DFT-r2SCAN gives CuEuSmS3 (space group #62) a compression modulus of 59 GPa.